First-principles data

InBiSe₃ [R3m, no. 160] | r2SCAN | mean electronic permittivity: 12.00 | mean static permittivity: 38.3 | mean polar phonon: 19 meV | mean phonon: 14 meV
Nb2Se8ICl [P1] | r2SCAN+D3(BJ) | volume: 26 Å³/atom
MgIn11 [P4/mmm] | r2SCAN | resistivity times mean free path along worst axis: 11.8 ×10⁻¹⁶ Ω m²
MgSc₂N [P6₃/mmc, no. 194] | LDA | volume: 17 Å³/atom
Al₂Ag₂TeSe₃ [C2, no. 5], CB electrons | r2SCAN + spin-orbit coupling | Seebeck coefficient at 300 K (doping 1e+18 per cm³): -263 μV/K | Seebeck coefficient at 300 K (doping 1e+19 per cm³): -100 μV/K | Seebeck coefficient at 300 K (doping 1e+20 per cm³): -27 μV/K
AmLiSiO₄ [P2₁/c, no. 14] | r2SCAN | volume: 13 Å³/atom
SnGeO₄ [P4̄2₁m, no. 113] | r2SCANh | magnetic moment: 0.0 μB/atom
CuYP [P6̄m2, no. 187] | r2SCAN | reflectance (450 nm): 44 % | reflectance (550 nm): 51 % | reflectance (633 nm): 48 % | reflectance (650 nm): 47 %